r2SCAN gives LiMn2Si2Te6 (R-3, no. 148) a cell volume (hexagonal axes) of 940.2 Å³, a number of atoms in the cell of 33 and a volume per atom of 28.49 Å³.

r2SCAN+rVV10 gives Rb3LaPu2Te6 (C2/m, no. 12) a conventional cell volume (24 atoms) of 940.8 Å³ and a volume per atom of 39.20 Å³.

r2SCAN gives In3Al2P3Sb2 (Imm2) a unit-cell volume of 534.5 Å³ and a number of formula units Z of 2.

r2SCAN gives Y2RuPdAl4 (Amm2) a unit cell volume of 304.3 Å³ and a number of formula units Z of 2.

PET-OMAD-S (machine-learned potential) gives PbSi3O8 (Immm, no. 71) a unit cell volume (Z = 2) of 225.1 Å³ and a volume per atom of 9.377 Å³.

r2SCAN gives Fe3Ge2 (R-3m, no. 166) a unit-cell volume (hexagonal axes, Z = 6) of 414.0 Å³ and a volume per atom of 13.80 Å³.

r2SCAN predicts that δ-Pd2Al3 has a unit cell volume (Z = 1) of 79.50 Å³ and a volume per atom of 15.90 Å³.

r2SCAN gives ScIrGe (Pnma) a volume of the unit cell of 199.9 Å³, a number of atoms in the cell of 12 and a volume per atom of 16.66 Å³.

SevenNet-l3i5 (machine-learned potential) gives Ge9C (R3m, no. 160) a conventional cell volume (hexagonal axes) of 642.1 Å³ and a number of formula units Z of 3.

r2SCAN predicts that Ca5(PO4)3Br (P6_3/m, no. 176) has a volume of the conventional unit cell (Z = 2) of 557.3 Å³.

r2SCAN+rVV10 predicts that titanium dibromide (R3m, no. 160) has a unit cell volume (hexagonal axes) of 205.1 Å³ and a number of formula units Z of 3.

r2SCAN+rVV10 predicts that ZnFeSb (P4/nmm, no. 129) (remark: doubtful: a missing or small moment may come from starting with too little spin, or none) has a conventional cell volume of 96.42 Å³, a number of atoms in the cell of 6 and a volume per atom of 16.07 Å³.

r2SCAN+rVV10 gives ZrTi2S6 (P2_1/m, no. 11) a volume of the unit cell (18 atoms) of 368.8 Å³.

SevenNet-l3i5 (machine-learned potential) predicts that V3Pt (Pm-3m, no. 221) has a unit cell volume (4 atoms) of 56.30 Å³.

rVV10 gives germanium telluride (I4/mmm, no. 139) a unit cell volume of 233.6 Å³ and a number of atoms in the cell of 8.

r2SCAN predicts that Ce2MnN3 (Immm, no. 71) has a cell volume V (12 atoms) of 164.9 Å³.

GAM gives HfZrSn2Se8 (I-4m2) a cell volume V of 693.7 Å³ and a number of formula units Z of 2.

PBEsol predicts that Ti2CoNiPt4Al4 (Cm, no. 8) has a unit-cell volume (24 atoms) of 333.7 Å³.

r2SCAN predicts that LiAgTe (Pnma, no. 62) has a unit cell volume of 292.4 Å³ and a number of formula units Z of 4.

r2SCAN predicts that zirconium monotelluride (R-3m, no. 166) has a unit cell volume (hexagonal axes) of 941.8 Å³, a number of formula units Z of 18 and a volume per atom of 26.16 Å³.

PW91 predicts that α-CsCl (Pm-3m) has a volume of the conventional unit cell of 73.26 Å³ and a number of formula units Z of 1.

r2SCAN predicts that Zr2MoAu (P4/mmm) has a conventional cell volume (4 atoms) of 76.86 Å³ and a volume per atom of 19.22 Å³.

r2SCAN gives Sc8ThGe2S8 (P2/m, no. 10) a unit cell volume of 385.3 Å³ and a number of atoms in the cell of 19.

PET-MAD-S 1.6 (machine-learned potential) predicts that IrPd2NiGe2 (P-4m2, no. 115) has a unit cell volume of 86.97 Å³ and a number of atoms in the cell of 6.